According to DFT-PBEsol, SnHfO3 in R3m has a lowest optical phonon frequency at Γ (imaginary shown as negative) of 120.3 cm⁻¹, a ⟨ε∞⟩ of 5.843, a mode-averaged Grüneisen parameter at T = 300 K of 0.258, a heat capacity at constant pressure (300 K) of 103.20 J/(mol K), a standard entropy at 298.15 K of 128.95 J/(mol K) and a direction-averaged n(0) of 2.417.